DFT results

At the r2SCAN level, CaGaPd4Zn2 [R-3m, #166] shows a real part of the relative permittivity at 633 nm of -7.7 and an imaginary part of the dielectric function at 633 nm of 10.

According to r2SCAN, Ag5GaAl2 [Immm] has a Drude plasma frequency of 6.86 eV, a √⟨v_F²⟩ of 10.3 ×10⁵ m/s, a resistivity–mean free path product (ρλ) of 11.5 ×10⁻¹⁶ Ω m², a ħω_p,min of 6.28 eV, a maximum plasma frequency of 7.26 eV and a ρλ product along the best axis of 10.2 ×10⁻¹⁶ Ω m².

At the r2SCAN with HSE06 band edges level, Al_Mg in ordered Mg0.5Hg0.5S [P3m1, #156] (defect formation energy minimized over growth conditions) shows a defect formation energy with E_F halfway between the VBM and CBM of -0.15 eV.

At the r2SCAN+U level, La2ZnMnO6 [P21/c] (remark: without LO-TO splitting) shows a highest Γ-point phonon frequency of 676 cm⁻¹.

According to r2SCAN, Au3InSr4 [Pmm2, #25] has a real part of the relative permittivity at 633 nm of -5.8 and an imaginary part of the dielectric function at 633 nm of 7.5.

According to PBEsol, FeMgO6Y2 [C2/m, #12] (6 GPa) has a net magnetic moment μ of 0.20 Bohr magnetons per atom.

At the HSE06 level, CdCsGdSe3 [Cmcm, #63] shows an enthalpy of formation of -1.54 eV per atom.

According to r2SCAN, a disordered solid solution of Au0.25W0.75 [Im-3m, #229] has an enthalpy of formation of 0.35 eV per atom.

At the r2SCAN+rVV10 with HSE06 band edges level, N_Se in AsGeSe [Pnna, #52] shows a number of unpaired electrons (q = +1) of 0.00, a number of unpaired electrons (q = 0) of 1 and a number of unpaired electrons (q = -1) of 0.00.

At the r2SCAN+U level, MgNi2O3 [P-3m1] (at 300 K) shows a median free path of the heat carriers of 53 nm, a median group velocity of heat-carrying phonons of 4.1 km/s and a median lifetime of the phonons responsible for heat conduction of 12 ps.

At the r2SCAN level, a (100) slab of LaB3O6 (lanthanum metaborate) [C2, #5] (remark: perhaps lowered by a distortion) shows an E_surf of 1.50 J/m².

At the HSE06 level, CTeZr2 [P63/mmc, #194] shows a lowest zone-center optical phonon frequency (negative if imaginary) of 93.56 cm⁻¹.

According to r2SCAN+rVV10, Ba6I3N2Rh [C2/m, #12] has an energy above the convex hull of 0.0 meV atom⁻¹, a cohesive energy of the solid of 3.97 eV per atom, a calculated density of 5.62 g/cm³ and a DFT+SOC formation energy of -1.199 eV per atom.

According to r2SCAN, Co3Cr2Zn [P4/mmm, #123] has a Cr 3d contribution to N(E_F) in states per eV per Cr atom of 0.94, a Co 3d contribution to N(E_F) in states per eV per Co atom of 0.43 and a Zn 3d contribution to N(E_F) in states per eV per Zn atom of 0.021.

According to r2SCAN, B2FO4Sb [P32, #145] (at T = 600 K) has a phonon frequency below which 50% of the heat is carried for a grain size of 100 nm of 63 cm⁻¹ and a phonon frequency below which 90% of the heat is carried for a grain size of 100 nm of 595 cm⁻¹.

At the r2SCAN+SOC level, Bi2OSSr5 [P4/mmm, #123] (remark: The undoped crystal's own electrons and holes change the coefficient by 10 μV/K or more up to 10¹⁸ per cm³ at 900 K, and the second set's often at heavier doping and lower temperature too. Those values hang on the gap, and on giving electrons and holes the same relaxation time. r2SCAN usually makes a gap too narrow) shows a Seebeck coefficient α at 600 K without doping of 131 uV/K and a Seebeck coefficient α at 900 K without doping of 83 uV/K.